DFT results

Formula, Space group, System, Method, Remark, Top optical phonon [cm⁻¹]
GaZnSc2, "Fm-3m, #225", -, DFT (r2SCAN), without LO-TO splitting, 235
GaPtHfLi, "F-43m, #216", -, PET-OMAD-S (machine-learned potential), without LO-TO splitting, 386
Sc4AsSe3, "Cmmm, #65", "+3% (001) biaxial strain, out-of-plane dimension fixed", PET-OMat-S (machine-learned potential), without LO-TO splitting, 235
YIrO4, P21/c, -, DFT (r2SCAN), has imaginary modes; without LO-TO splitting, 720
ordered AgIn0.5Ga0.5O2, "P-3m1, #164", -, MACE-MPA-0+D3(BJ) (machine-learned potential), without LO-TO splitting, 611
V2(SO4)3, C2/c, -, r2SCAN+U, without LO-TO splitting, 1375
AlInScN3, "P-3m1, #164", -, DFT-PBEsol, without LO-TO splitting, 694
Zr2Li6O7, "C2/c, #15", -, DFT (r2SCAN), without LO-TO splitting, 819
Mg5Eu, "P6/mmm, #191", -, DFT (r2SCAN), without LO-TO splitting, 301
AuCuRb2C4, "Pmmm, #47", -, MACE-MPA-0 (machine-learned potential), doubtful: it relaxed to a cell whose proportions differ from the given one's by over 8%; without LO-TO splitting, 1997
Y3InN, Pm-3m, +0.75% biaxial strain in the (001) plane, DFT-PBEsol, without LO-TO splitting, 425
Ag2Si2O5, "Pbcn, #60", -, DFT (r2SCAN), has imaginary modes; without LO-TO splitting, 1257